{"formula": "CuSnCl₃(21-31) surface", "sg": "R-3c", "xc": "r2SCAN+rVV10", "remark": "perhaps lowered by a distortion", "surface energy [J/m2]": 0.24}
{"formula": "SrSi₄O₉(10-10) surface", "sg": "P-6c2", "xc": "r2SCAN", "remark": "may be polar", "surface energy [J/m2]": 1.58}